formula & symmetry & theory & remark & result \\
\hline
CuAg$_{9}$ & Cmmm & r2SCAN & - & E$_{form}$ 0.04 eV/atom \\
Cu2CdI4 & I-42m & PBEsol & - & Debye temperature from elastic constants 141.4 K \\
SnTe3 & P4/mmm & LDA & doubtful & wavenumber of the lowest-lying optical phonon at the Brillouin zone centre (negative if imaginary) 41.69 cm-1 \\
Ti$_{4}$VGe$_{3}$ & I4/mcm & r2SCAN & - & Ti 3d partial density of states at the Fermi level per eV per Ti atom 0.76; V 3d partial density of states at the Fermi level per eV per V atom 0.84; Ge 4s partial density of states at the Fermi level per eV per Ge atom 0.005; Ge 4p partial density of states at the Fermi level per eV per Ge atom 0.066 \\